We ran GGA-PBEsol on trigonal Ta2ZrC2Si (P-3m1) and found that its volume of the unit cell (Z = 1) is 80.86 Å³.

We ran LDA on tetragonal Mo2Ta (I4/mmm) and found that its volume of the unit cell (Z = 2) is 94.00 Å³.

We ran GGA-PBEsol on tetragonal Mn2HfAs2 (I4/mmm) and found that its volume of the unit cell (10 atoms) is 145.5 Å³.

We ran HSE on B3 MgO and found that its volume of the unit cell (Z = 4) is 95.12 Å³.

We ran SevenNet-l3i5 (machine-learned potential) on hexagonal NbC (P-6m2) and found that its volume of the unit cell (Z = 1) is 23.50 Å³ and its volume per atom is 11.75 Å³.

When V12AlSn2Sb (Pmmm) is calculated with r²SCAN, the volume of the unit cell (Z = 1) is 236.3 Å³.

When tetragonal AlCu2BS4 (I-4) is calculated with r²SCAN+rVV10, the volume of the unit cell (Z = 2) is 256.0 Å³.

When δ-HfN is calculated with GGA-PBEsol, the volume of the unit cell is 91.24 Å³, the number of atoms in the cell is 8 and the volume per atom is 11.40 Å³.

We ran PET-OMat-S (machine-learned potential) on Sr2Pt3CdSb4 (P-4m2) and found that its volume of the unit cell is 249.0 Å³ and its number of atoms in the cell is 10.

We ran r²SCAN+rVV10 on Ba2AgO2Cl (R-3m) and found that its volume of the unit cell (hexagonal axes) is 460.1 Å³ and its number of formula units Z is 3.

When monoclinic Rh2MnTeO8 (P2/m) is calculated with r²SCAN, the volume of the unit cell is 126.2 Å³ and the number of formula units Z is 1.

When cubic ZrS2 (Fm-3m) is calculated with GGA-PBEsol, the volume of the unit cell (12 atoms) is 237.1 Å³.

We ran vdW-DF-C09 on rhombohedral LiPdBa2 (R3m) and found that its volume of the unit cell (hexagonal axes) is 410.3 Å³ and its number of formula units Z is 3.

When orthorhombic ScSbTe3 (Fddd) is calculated with r²SCAN+rVV10, the volume of the unit cell is 2625 Å³, the number of atoms in the cell is 80 and the volume per atom is 32.81 Å³.

When tetragonal Ga2N (I-42d) is calculated with r²SCAN, the volume of the unit cell (12 atoms) is 164.5 Å³.

We ran r²SCAN on Ti2Ni2Ga (Cmmm) and found that its volume of the unit cell is 138.5 Å³ and its number of formula units Z is 2.